DFT results

crystal & space group & method & remark & result \\
\hline
ZrTi$_{3}$S$_{2}$O$_{6}$ & C2/m & DFT-PBEsol & - & conventional cell volume 305.0 Å³; number of formula units Z 2 \\
Ti$_{2}$WAl$_{5}$ & Pmm2 & DFT-r2SCAN & - & unit cell volume (Z = 1) 124.2 Å³ \\
Sr2Sc2O5 & Cmcm & DFT-r2SCAN & - & volume of the unit cell 495.0 Å³; number of atoms in the cell 36 \\
AuCu$_{3}$OS & R3m & PBE+U+D3(BJ) & doubtful: it relaxed to a cell whose proportions differ from the given one's by over 8% & unit cell volume (hexagonal axes) 310.5 Å³; number of formula units Z 3 \\
CaEu2Cu2O6 & C2/c & r²SCAN+U & - & unit cell volume (44 atoms) 550.0 Å³ \\
antifluorite Cu2Se & Fm-3m & PBEsol+D3(BJ) & - & unit cell volume (Z = 4) 180.4 Å³; volume per atom 15.04 Å³ \\
Ga$_{3}$Al$_{3}$P$_{4}$Sb$_{2}$ & Pmm2 & DFT-r2SCAN & - & cell volume (12 atoms) 275.9 Å³; volume per atom 22.99 Å³ \\
AuGaTe$_{2}$ & I$\bar{4}$2d & B1WC & - & unit cell volume 465.1 Å³; number of formula units Z 4; volume per atom 29.07 Å³ \\
Ba$_{2}$ZnAsSb & Cmc2$_{1}$ & DFT-PBEsol & - & cell volume V 644.9 Å³; number of atoms in the cell 20 \\
Cu3Co2ScO6 & P63/mcm & r²SCAN+U & - & unit-cell volume 257.0 Å³; number of formula units Z 2 \\
MgTiPd$_{2}$Bi$_{2}$ & I$\bar{4}$2d & DFT-r2SCAN & - & cell volume V 518.6 Å³; number of formula units Z 4 \\
Cu$_{8}$O$_{2}$SeS & F$\bar{4}$3m & DFT-PBEsol & - & conventional cell volume (Z = 4) 783.3 Å³ \\
CaF2 & Fm-3m & OFR2 & - & unit-cell volume (Z = 4) 157.9 Å³ \\
Ca$_{2}$VO$_{3}$ & Immm & DFT-PBEsol & - & unit-cell volume (12 atoms) 142.1 Å³ \\
ordered TlHg$_{0.5}$Zn$_{0.5}$F$_{3}$ & R$\bar{3}$ & DFT-HSE06 & - & volume of the unit cell (hexagonal axes, 30 atoms) 492.0 Å³ \\
TaW$_{2}$Re & F$\bar{4}$3m & PBE+SOC & - & cell volume V 258.9 Å³; number of atoms in the cell 16; volume per atom 16.18 Å³ \\
Mo$_{4}$BS$_{8}$Br$_{3}$ & P$\bar{6}$ & r²SCAN+D3 & - & unit cell volume (Z = 1) 346.4 Å³ \\
HfS2 & R-3m & r²SCAN+D3(BJ) & - & unit cell volume (hexagonal axes, 9 atoms) 204.0 Å³ \\
K2NiF4-type Sr$_{2}$TiO$_{4}$ & - & CHGNet 0.3.0 (machine-learned potential) & - & cell volume (14 atoms) 195.7 Å³ \\
cinnabar-type HgSe & P3$_{2}$21 & MACE-MPA-0+D3(BJ) (machine-learned potential) & - & conventional cell volume (Z = 3) 157.9 Å³; volume per atom 26.32 Å³ \\
NiPtAgCuRu4 & Pmm2 & SOGGA & - & unit cell volume 106.0 Å³; number of formula units Z 1 \\
ferroelectric orthorhombic ZrO$_{2}$ & - & MACE-MPA-0 (machine-learned potential) & - & unit cell volume (12 atoms) 141.8 Å³ \\
PbPd$_{6}$Bi & Amm2 & DFT-r2SCAN & - & unit cell volume 818.2 Å³; number of formula units Z 6 \\
Ba$_{2}$Ir$_{2}$Ge$_{2}$B & C2/m & DFT-r2SCAN & - & unit cell volume (Z = 2) 328.7 Å³ \\